According to a photovoltaic cell's simulation (drift-diffusion, with HSE06's gap and AMSET on r2SCAN's bands), Te2Se (space group P63mc, hexagonal) has a cell efficiency under the laser at 520 nm of 2.64 %, a fill factor under the laser at 520 nm of 46 %, a short-circuit current per watt under the laser at 520 nm of 419 mA/W and an open-circuit voltage under the laser at 520 nm of 0.14 V.